CuRhFe2 [P4/mmm, no. 123] by r2SCAN with spin–orbit coupling => spin magnetisation 1.61 T